{"compound": "MnGe5Cl12", "space_group": "C2/m", "method": "r2SCAN+U+rVV10", "unit-cell volume (Z = 2) [Å³]": 897.8}